Calculated properties

According to DFT (r2SCAN), Ba3ZnGa2 intermetallic (Cmmm, orthorhombic) has an intensity reflection coefficient at 450 nm of 65 %, an intensity reflection coefficient at 550 nm of 66 %, an intensity reflection coefficient at 633 nm of 67 % and an intensity reflection coefficient at 650 nm of 66 %. At the DFT (r2SCAN) level, Pt9Al2Sn intermetallic (P4/mmm, tetragonal) shows a n(Pt 5d) per atom summed over filled states of 9.0, a centre of gravity of the occupied Pt 5d states with respect to the Fermi energy of -3.53 eV, a n(Al 3p) per atom summed over filled states of 2.1, a centre of gravity of the occupied Al 3p states with respect to the Fermi energy of -5.03 eV, a n(Sn 5s) per atom summed over filled states of 1.5 and a centre of gravity of the occupied Sn 5s states with respect to the Fermi energy of -7.84 eV. According to hybrid DFT (HSE06), a defect pair of silicon substituting for zinc and tin substituting for zinc in wurtzite zinc oxide (remark: Si_Zn–Sn_Zn(+4) may not be converged) has a pairing energy (p-type limit, EF = Ev, > 0 is attractive) of -1.57 eV and a pairing energy (EF = Ev + Eg/2, > 0 is attractive) of -1.57 eV. At the MS1 level, Ca2IrH5 (calcium iridium hydride) (I4mm, tetragonal) shows an electron band mass of 0.58 mₑ. According to Stillinger-Weber (force field), ZnHg4SeTe4 (Imm2, orthorhombic) has a modulus of rigidity (Hill average) of 15.95 GPa, a Young's modulus E in the Hill approximation of 42.89 GPa, a Voigt-Reuss-Hill Poisson ratio ν_VRH of 0.344, a longitudinal wave velocity of the polycrystalline aggregate of 2.955 km/s, a polycrystalline shear wave velocity of 1.439 km/s and a Debye temperature ΘD from the average sound velocity of 152.6 K. According to hybrid DFT (HSE06), Li2TiV2S6 (lithium titanium vanadium sulfide) (C2/m, monoclinic) has a theoretical E_gap of 0.9 eV. According to r2SCAN+rVV10, PbPuCl6 (lead plutonium chloride) (R-3, rhombohedral) has an ab-plane effective electron mass of 38 mₑ and a me*[001] of 23 mₑ. At the DFT-LDA level, Ti2TaSi2 (titanium tantalum silicide) (P4/mbm, tetragonal) shows a volume of 15 A^3/atom. At the DFT (r2SCAN) level, L11 CoPt (R-3m, rhombohedral) shows an unsigned on-site spin magnetic moment (Co, w/ SOC) of 2.08 Bohr magnetons, an unsigned on-site spin magnetic moment (Pt, w/ SOC) of 0.31 Bohr magnetons and a total spin magnetic moment with spin-orbit coupling of 2.22 μB per formula unit. According to PBEsol + SOC, SrPtAs (strontium platinum arsenide) (P6_3/mmc, hexagonal) has an unscreened plasma energy ħω_pl of 4.6 eV, an rms electron speed at EF of 0.55 ×10⁶ m/s, a total DOS at the Fermi level (both spins) of 0.63 per eV per atom, an electron–phonon coupling constant λ of 0.73, a transport EPC parameter of 0.86 and a phonon energy at 50% of the integrated transport EPC strength λtr of 8.7 meV. According to r2SCAN+U, Ca5Cr3O12Cl (P63) has a distance between the nearest chromium and oxygen atoms of 1.67 Å, a distance between the nearest calcium and oxygen atoms of 2.29 Å and a distance between the nearest calcium and chlorine atoms of 2.76 Å. At the DFT (r2SCAN) level, Ac2Zn6Si3 (actinium zinc silicide) (P-62m, hexagonal) shows an ε2^inter(0.5 eV) of 20, an ε2^inter(0.75 eV) of 27, an ε2^inter(1 eV) of 30, an ε2^inter(1.25 eV) of 28, an ε2^inter(1.5 eV) of 34 and an ε2^inter(2 eV) of 34. At the DFT (r2SCAN) level, CaAl4 (I4/mmm) shows a free-carrier plasma energy without interband screening of 4.62 eV, a minimum unscreened plasma energy over polarizations of 2.94 eV, a ħω of the lowest plasmon of 13.48 eV, an absorptance averaged over the solar spectrum in the opaque limit of 38 %, a T_lum (film thickness 10 nm) of 12 % and a spectral extent of optical hyperbolicity of 0.16 eV. According to DFT (r2SCAN), Ca2MgAu2Ga3 (Cm) has an elastic stiffness C46 of 1.6 GPa. At the DFT (PBEsol) level, BaSrMgZnSi2 (Pm, monoclinic) (2:2 superlattice) (remark: doubtful: the k-mesh, or the interpolation on it, may be too coarse) shows a near-Fermi-level density of states (DOS, window half-width ≈ 0.4 eV) of 0.218 states/eV per atom. At the LDA+U level, In2MnTeO8 (Cmmm, orthorhombic) shows a magnetic moment of 0.2 μB per atom. According to r2SCAN+rVV10, Ba8NiRh2 (C2/m) has an E_above_hull of 78 meV per atom, a cohesion energy of 3.20 eV per atom and a mass density of 4.55 g/cm^3. In the lab, GaO(OH) (Pnma) shows a density of 5.23 g/cm³ (orthorhombic, 298 K). According to vdW-DF3-opt2, α-gallium oxyhydroxide has a mass density of 5.11 g/cm^3 and an energy above the lowest-energy combination of other phases of -17 meV per atom. At the hybrid DFT (HSE06) level, a hydrogen interstitial in TaRuAs (tantalum ruthenium arsenide) (F-43m, cubic) shows a (−/+) CTL above the VBM of 1.22 eV and a (−/+) CTL below the CBM of 0.11 eV. According to r2SCAN+U, Li2PuO4 (lithium plutonium oxide) (Pnma, orthorhombic) has a mean atoms-in-molecules (AIM) charge on Li of 0.90 e, a mean atoms-in-molecules (AIM) charge on Pu of 2.71 e and a mean atoms-in-molecules (AIM) charge on O of -1.13 e. According to RPA, Au2HfAl intermetallic (Fm-3m, cubic) (r²SCAN-relaxed geometry) has a ΔHf of -0.5 eV per atom. At the DFT (r2SCAN) level, Ca2Ir3O8 (C2/m) shows an elastic stiffness C44 of 43.9 GPa, an elastic stiffness C55 of 45.3 GPa, an elastic stiffness C66 of 23.2 GPa, an elastic stiffness C15 of -5.8 GPa, an elastic stiffness C25 of -4.7 GPa and an elastic stiffness C35 of -12.4 GPa. According to rVV10, a two-dimensional (2D) nanosheet of PtV2Te6 (platinum vanadium telluride) (C2/m, monoclinic) (2-layer slab) has a magnetic moment of 0.3 μB per atom. According to r2SCAN+rVV10, Im-3m V(100) on Pm-3m NbIr3(100) has an ideal work of separation of 5.47 J/m2, a d_min (film–substrate) of 2.39 Å and a contact potential difference Φ(V) − Φ(NbIr3) of -1.29 eV. According to HSE06 + SOC, holes in the valence band of Ga2TiO5 (gallium titanium oxide) (P2_1, monoclinic) has a S (300 K, doping 1e+18 cm⁻³) of 591 μV K⁻¹, a S (300 K, doping 1e+19 cm⁻³) of 393 μV K⁻¹, a S (300 K, doping 1e+20 cm⁻³) of 204 μV K⁻¹ and a S (300 K, doping 1e+21 cm⁻³) of 80 μV K⁻¹. At the r2SCAN + SOC level, conduction-band electrons in lead telluride (PbTe) (P6_3/mmc, hexagonal) (remark: The undoped crystal's own electrons and holes change the coefficient by 10 μV/K or more up to 10¹⁹ per cm³ at 300 K, up to 10²⁰ at 600 K and up to 10²⁰ at 900 K, and the second set's often at heavier doping and lower temperature too. Those values, of which some even have their sign reversed, hang on the overlap, and on giving electrons and holes the same relaxation time. r2SCAN can close a real gap. HSE06 gives these bands no gap) shows a S (600 K, doping 1e+18 cm⁻³) of 6 μV K⁻¹, a S (600 K, doping 1e+19 cm⁻³) of -1 μV K⁻¹, a S (600 K, doping 1e+20 cm⁻³) of -53 μV K⁻¹ and a S (600 K, doping 1e+21 cm⁻³) of -43 μV K⁻¹. According to hybrid DFT (HSE06), the (110) facet of Ra2LaOsO6 (radium lanthanum osmium oxide) (Fm-3m, cubic) (film thickness 12.2 Å) (remark: not the ground state) has a valence band maximum below the vacuum level of 3.8 eV. According to DFT (r2SCAN), Nb4Pt5Sn5 intermetallic (I-4, tetragonal) has a principal component of the electric field gradient at the niobium site of 1.32 ×10²¹ V/m², an EFG asymmetry (Nb) of 0.22, a magnitude of the Nb quadrupole coupling constant of 10.2 MHz and a highest ν_NQR(Nb) of 1.70 MHz. At the DFT (r2SCAN) level, CsNpO4 (P4/mmm) shows a volume of 19 A^3/atom. At the DFT (PBEsol) level, VFeGa intermetallic (I4mm, tetragonal) (remark: without LO-TO splitting) shows a highest-frequency Γ mode without LO–TO splitting of 362 1/cm. According to DFT (r2SCAN), Sc4C (scandium carbide) (P-3m1, trigonal) has a saturation magnetization of 0.15 T and a spin polarization at the Fermi level of -21 %. At the hybrid DFT (HSE06) level, Bi2W3O12 (bismuth tungsten oxide) (P2_1/c, monoclinic) shows a magnetic moment of 0.0 μB per atom.